First-principles data

LAK gives Re2AlGaSi2 in I-4m2 (remark: doubtful: it includes the strain energy of another functional's geometry) an energy relative to the ordered P4mm structure of 3.176 meV/atom.